compound; space group; functional; unit cell volume [Å³]; number of formula units Z
trigonal Cd₂SeTe; P3m1, No. 156; Stillinger-Weber (force field); 122.9; 1